First-principles data

HfO2 in Pca21 (-2.25% uniaxial strain along [001]) was studied in HSE, where its maximum first-shell bond length around oxygen equals 2.234 Å and its mean transverse strain ε_trans equals 0.494 %.

C10H6Br2N2O4 in P-1 (at 2 GPa) was studied in HSE06+D3, where its maximum first-shell bond length around oxygen equals 1.224 Å and its volume change equals -12.53 %.